Calculated properties

DFT (PBE) gives LiMgPd2 (Fm-3m, No. 225) a formation energy per atom of -0.61 eV per atom. DFT (PBE) gives Be2(HSO4)2(SO4) (P1, No. 1) a formation energy per atom of -1.54 eV per atom. Measurements on Ta2C (P-3m1) find a resistivity of 49 μΩ cm (293 K). DFT (PBEsol) gives alpha-Ta2C (P-3m1) a softest optical mode frequency at q = 0 (negative if unstable) of 129.0 cm-1, a 300 K lattice-scattering resistivity in the basal plane of 15.96 μΩ-cm, a ρph(300 K) along c of 12.96 μΩ-cm, an electron-phonon mass enhancement parameter λ of 0.180 and an electron mean free path at 300 K of 17.78 nm. DFT (r2SCAN) gives YTiGe (P4/nmm, No. 129) a maximum atomic magnetic moment μ_max of 0.75 μB, a saturation magnetisation μ_0M_s of 0.09 T, an absolute spin polarisation at the Fermi level of 35 % and an E(lowest non-FM order) − E(FM) of 39 meV per magnetic atom. DFT (r2SCAN) predicts that cristobalite-type boron arsenate has a calculated bandgap energy of 5.21 eV. As measured, ZnO (wurtzite, P63mc) at ambient pressure has a hole mass of 0.59 m_e. RPBE gives ZnO (F-43m) (at 10 GPa) a directional harmonic mean hole mass ⟨1/mh*⟩⁻¹ of 0.401 m_0. DFT (r2SCAN) predicts that CaNiGe2 (Cmcm, No. 63) has a formation energy per atom of -0.57 eV per atom. DFT (r2SCAN) gives Ca7Al5Si5H3 (P-6m2, No. 187) a magnetic moment of 0.04 μB/atom.